Calculated properties

## ScB3N4 [Amm2], Ima2 order
PBEsol results
remark: doubtful: a label or description may not fit the structure that was computed
193 nm extinction coefficient: 1.148